First-principles data

DFT-r2SCAN predicts that HfGeTe (P4/nmm) has a reflectivity (450 nm) of 43 %, a reflectivity (550 nm) of 36 %, a reflectivity (633 nm) of 33 % and a reflectivity (650 nm) of 32 %.